First-principles data

Crystal & Symmetry & Functional & Result \\
\hline
BaSrCo3O5 & Amm2 & GGA-PBEsol & cell volume V 268.5 Å³; number of atoms in the cell 20; volume per atom 13.42 Å³ \\
Sn2SSe3 & P3m1 & LDA & cell volume 142.9 Å³; number of formula units Z 1; volume per atom 23.82 Å³ \\
La3In2Si & P-3m1 & optPBE-vdW & unit-cell volume 175.4 Å³; number of formula units Z 1 \\
MnSb2Se4 & C2/m & r²SCAN & unit-cell volume 768.6 Å³; number of formula units Z 4 \\
InGa2PSbAs & P1 & PET-OMAD-S (machine-learned potential) & conventional cell volume 151.8 Å³; number of atoms in the cell 6 \\
MgWCo4Ga2 & P4/mmm & r²SCAN & unit cell volume (Z = 1) 99.48 Å³ \\
Cs5AuO2Te & P4/mmm & LDA & conventional cell volume 318.6 Å³; number of formula units Z 1; volume per atom 35.40 Å³ \\
alpha-PbO2-type magnesium dihydride & - & r²SCAN & volume of the conventional unit cell (Z = 4) 118.6 Å³ \\
SrCaPb2O6 & Imm2 & LDA & volume of the conventional unit cell 280.1 Å³; number of formula units Z 2 \\
Na8HfO6 & R-3 & r²SCAN & unit cell volume (hexagonal axes, Z = 3) 570.6 Å³ \\
rock-salt ZrN & Fm-3m & PET-OMAD-S (machine-learned potential) & unit cell volume (Z = 4) 94.21 Å³ \\
Nb2CuAl & Pmmm & PET-MAD-S 1.6 (machine-learned potential) & volume of the conventional unit cell (4 atoms) 62.37 Å³ \\